- indium monoantimonide-I, (110)-oriented surface: r²SCAN molecular CH4 adsorption energy (DFT, r2SCAN) -0.09 eV